DFT results

FePS [Pmn21, #31], at 300 K by DFT (r2SCAN) (remark: metallic, and in good metals electrons carry most of the heat; the lattice part leaves out scattering by electrons, so may be too high) → intragranular κ_lat along the a axis (grain size 100 nm) 26 W m⁻¹ K⁻¹, lattice thermal conductivity κ_L of an individual 100 nm crystallite along the b axis 28 W m⁻¹ K⁻¹, single-grain lattice thermal conductivity κ_l (c axis, 100 nm grain) 25 W m⁻¹ K⁻¹
Ca2Mg(BO3)2 [C2/m], at 600 K by DFT (r2SCAN) → intragranular κ_lat along the a axis (grain size 100 nm) 2.2 W m⁻¹ K⁻¹, lattice thermal conductivity κ_L of an individual 100 nm crystallite along the b axis 2.4 W m⁻¹ K⁻¹, single-grain lattice thermal conductivity κ_l (c axis, 100 nm grain) 1.9 W m⁻¹ K⁻¹
LaAl(PO4)2 [P-3, #147], at 300 K by DFT (r2SCAN) → intragranular κ_lat along the a axis (grain size 100 nm) 3.2 W m⁻¹ K⁻¹, lattice thermal conductivity κ_L of an individual 100 nm crystallite along the b axis 3.2 W m⁻¹ K⁻¹, single-grain lattice thermal conductivity κ_l (c axis, 100 nm grain) 2.1 W m⁻¹ K⁻¹
lithium thiogallate [Pna21, #33], at 600 K by DFT (r2SCAN) → intragranular κ_lat along the a axis (grain size 100 nm) 3.4 W m⁻¹ K⁻¹, lattice thermal conductivity κ_L of an individual 100 nm crystallite along the b axis 3.0 W m⁻¹ K⁻¹, single-grain lattice thermal conductivity κ_l (c axis, 100 nm grain) 3.8 W m⁻¹ K⁻¹
TlSmTe2 [R-3m, #166], at 300 K by r2SCAN+rVV10 → intragranular κ_lat along the a axis (grain size 100 nm) 1.1 W m⁻¹ K⁻¹, lattice thermal conductivity κ_L of an individual 100 nm crystallite along the b axis 1.1 W m⁻¹ K⁻¹, single-grain lattice thermal conductivity κ_l (c axis, 100 nm grain) 0.77 W m⁻¹ K⁻¹
ZnGa2Te2Se2 [P1, #1], at 300 K by r2SCAN+rVV10 → intragranular κ_lat along the a axis (grain size 100 nm) 3.0 W m⁻¹ K⁻¹, lattice thermal conductivity κ_L of an individual 100 nm crystallite along the b axis 3.2 W m⁻¹ K⁻¹, single-grain lattice thermal conductivity κ_l (c axis, 100 nm grain) 3.8 W m⁻¹ K⁻¹
MgMnMo2N4 [P2/c, #13], at 300 K by DFT (r2SCAN) → intragranular κ_lat along the a axis (grain size 100 nm) 6.7 W m⁻¹ K⁻¹, lattice thermal conductivity κ_L of an individual 100 nm crystallite along the b axis 26 W m⁻¹ K⁻¹, single-grain lattice thermal conductivity κ_l (c axis, 100 nm grain) 24 W m⁻¹ K⁻¹
Ca2NbWO6 [P21/c, #14], at 300 K by r2SCAN+U → intragranular κ_lat along the a axis (grain size 100 nm) 3.9 W m⁻¹ K⁻¹, lattice thermal conductivity κ_L of an individual 100 nm crystallite along the b axis 3.8 W m⁻¹ K⁻¹, single-grain lattice thermal conductivity κ_l (c axis, 100 nm grain) 3.8 W m⁻¹ K⁻¹